First-principles data

formula; symmetry; theory; remark; result
Cd2Zn2Se2TeS; P3; PET-MAD-S 1.6+D3(BJ) (machine-learned potential); -; "volume of the conventional unit cell 617.5 Å³; number of formula units Z 3"
MgHg2Te3; I-4m2; r2SCAN; -; "volume of the conventional unit cell (Z = 2) 418.9 Å³; volume per atom 34.91 Å³"
gray antimony (Sb); -; PET-MAD-S 1.6 (machine-learned potential); -; volume of the conventional unit cell (hexagonal axes, 6 atoms) 190.1 Å³
SnZnO2; P4mm; optB88-vdW; -; volume of the conventional unit cell (Z = 1) 66.46 Å³
Sr2BiCuO6; C2/m; r2SCAN; -; "volume of the conventional unit cell 259.8 Å³; number of formula units Z 2"
MgCr2O7; Pa-3; r2SCAN; -; "volume of the conventional unit cell (40 atoms) 648.8 Å³; volume per atom 16.22 Å³"
NdVO4; I41/amd; PBE; -; "volume of the conventional unit cell 355.4 Å³; number of formula units Z 4"
MgMn4Sn; F-43m; HISS+SOC; -; "volume of the conventional unit cell 321.4 Å³; number of atoms in the cell 24; volume per atom 13.39 Å³"
Gd3InO; Pm-3m; r²SCAN+rVV10; -; volume of the conventional unit cell (5 atoms) 111.4 Å³
alpha′-Ag3In; Pm-3m; r2SCAN; -; volume of the conventional unit cell (4 atoms) 73.48 Å³
Cd2OTe; I-42d; TM; -; "volume of the conventional unit cell (Z = 4) 378.3 Å³; volume per atom 23.64 Å³"
PtAs2; Pa-3; AM05; -; "volume of the conventional unit cell 214.2 Å³; number of formula units Z 4; volume per atom 17.85 Å³"
Fe3HgC; Pm-3m; PBE; -; "volume of the conventional unit cell 60.57 Å³; number of atoms in the cell 5"
HfMnP; Pnma; PBE; -; volume of the conventional unit cell (Z = 4) 171.5 Å³
Li8SnGeO8; Amm2; rigid-ion Morse (force field); -; "volume of the conventional unit cell 367.8 Å³; number of formula units Z 2"
Y5AuCu4; P4/mmm; PBEsol; -; "volume of the conventional unit cell 206.1 Å³; number of formula units Z 1; volume per atom 20.61 Å³"
Ti5ZnSb2; I4/mcm; PET-OMAD-S (machine-learned potential); -; "volume of the conventional unit cell (Z = 4) 547.2 Å³; volume per atom 17.10 Å³"
ordered Hg0.5Mg0.5S; R3m; AM05; -; volume of the conventional unit cell (hexagonal axes, 12 atoms) 296.7 Å³
MgCuInTe3; Cm; r2SCAN; -; "volume of the conventional unit cell 378.0 Å³; number of formula units Z 2"
U2CN2; P-3m1; r2SCAN; -; volume of the conventional unit cell (5 atoms) 69.55 Å³
Ag; Fm-3m; revPBE; -; volume of the conventional unit cell (4 atoms) 74.05 Å³
Na2RaAs2; I4/mmm; HSE06; -; "volume of the conventional unit cell 280.6 Å³; number of atoms in the cell 10"
CaAs2; P2_1/m; optB88-vdW; -; "volume of the conventional unit cell 141.1 Å³; number of atoms in the cell 6; volume per atom 23.52 Å³"
KNbO3; Pm-3m; MACE-MPA-0 (machine-learned potential); -; "volume of the conventional unit cell (Z = 1) 66.77 Å³; volume per atom 13.35 Å³"
Pb2MnSb6O18; R3m; PBE+U; -; volume of the conventional unit cell (hexagonal axes, 81 atoms) 1072 Å³
CrCS; Pmn21; PET-MAD-S 1.6 (machine-learned potential); -; "volume of the conventional unit cell (6 atoms) 66.47 Å³; volume per atom 11.08 Å³"
LiW2O4; Fd-3m; PBEsol; -; "volume of the conventional unit cell 571.8 Å³; number of formula units Z 8; volume per atom 10.21 Å³"
LaNi2Ga3; P6/mmm; r2SCAN; -; volume of the conventional unit cell (Z = 1) 98.76 Å³
montroydite (HgO); Pnma; PBE+D3(BJ); doubtful; "volume of the conventional unit cell 134.6 Å³; number of formula units Z 4"
Ba2IrPtSi2; P2_1; r2SCAN; -; "volume of the conventional unit cell 296.0 Å³; number of formula units Z 2"
CuCrHfSe4; P2/m; PET-OMat-S (machine-learned potential); -; "volume of the conventional unit cell (14 atoms) 291.9 Å³; volume per atom 20.85 Å³"
CdZn3Sn4N8; P1; r²SCAN+rVV10; -; "volume of the conventional unit cell 222.2 Å³; number of formula units Z 1; volume per atom 13.89 Å³"